First-principles data

Crystal & Symmetry & Case & Functional & Result \\
\hline
TmAgSe2 & P212121, orthorhombic & calculated at 300 K & r2SCAN & frequency below which heat is carried in 100 nm grains (50%) 28 cm-1; frequency below which heat is carried in 100 nm grains (90%) 92 cm-1 \\
Sr3MgGeN4 & Pnna, orthorhombic & calculated at 300 K & r2SCAN & frequency below which heat is carried in 100 nm grains (50%) 63 cm-1; frequency below which heat is carried in 100 nm grains (90%) 252 cm-1 \\
Cd4Be3Si3O12S & P-43n, cubic & calculated at 600 K & r2SCAN & frequency below which heat is carried in 100 nm grains (50%) 51 cm-1; frequency below which heat is carried in 100 nm grains (90%) 327 cm-1 \\
Na2BO2(OH) & Pnma & at 300 K & r2SCAN & frequency below which heat is carried in 100 nm grains (50%) 95 cm-1 \\
Cr3Sn2Se8 & C2/m, monoclinic & calculated at 600 K & r2SCAN & frequency below which heat is carried in 100 nm grains (50%) 40 cm-1; frequency below which heat is carried in 100 nm grains (90%) 100 cm-1 \\
VCr2Ga & Ama2, orthorhombic & calculated at 600 K & r2SCAN & frequency below which heat is carried in 100 nm grains (50%) 126 cm-1; frequency below which heat is carried in 100 nm grains (90%) 208 cm-1 \\
Pt2Se3S & P-3m1, trigonal & calculated at 300 K & r2SCAN+rVV10 & frequency below which heat is carried in 100 nm grains (50%) 73 cm-1; frequency below which heat is carried in 100 nm grains (90%) 136 cm-1 \\
double perovskite Ca2CoWO6 & - & calculated at 300 K & r2SCAN+U & frequency below which heat is carried in 100 nm grains (50%) 81 cm-1; frequency below which heat is carried in 100 nm grains (90%) 270 cm-1 \\